{"formula": "monoclinic RhTa3Ti2", "sg": "C2/m, No. 12", "xc": "r2SCAN", "imaginary part of the interband dielectric function at 3 eV": 16, "imaginary part of the interband dielectric function at 5 eV": 12}
{"formula": "monoclinic La5Se6Y", "sg": "C2/m, No. 12", "xc": "r2SCAN+rVV10", "imaginary part of the interband dielectric function at 3 eV": 1.5, "imaginary part of the interband dielectric function at 5 eV": 7.4}